NiPbTh in #189; r²SCAN; unit cell volume 204.2 Å³; number of atoms in the cell 9
Pb3Se2Sn3Te4 in #8; rev-vdW-DF2; unit-cell volume (24 atoms) 760.1 Å³
Hf3Se8Te2Ti2 in #8; rVV10; volume of the unit cell 777.4 Å³; number of atoms in the cell 30
Cs3AuGe4 in Pmmn; LAK; volume of the unit cell 612.8 Å³; number of formula units Z 2
BaNiO4Sr2 in #15; GGA-PBEsol; cell volume 512.5 Å³; number of atoms in the cell 32; volume per atom 16.02 Å³
B3 BeS; LAK; cell volume V 117.2 Å³; number of atoms in the cell 8
CsRbSb2Se4 in #5; r²SCAN+rVV10; volume of the unit cell 603.8 Å³; number of atoms in the cell 16
Tl3SbS4 in P-1; r²SCAN+rVV10; volume of the unit cell 440.6 Å³; number of atoms in the cell 16
BaLaZn4 in #216; r²SCAN; volume of the unit cell 544.5 Å³; number of formula units Z 4
C7H5P in #7; HSE06+D3; cell volume (Z = 2) 323.0 Å³
AgF6Rb2Rh in #225; LDA; volume of the unit cell (Z = 4) 605.1 Å³
Hf2O8SnV in #35; revPBE0; unit cell volume 283.8 Å³; number of atoms in the cell 24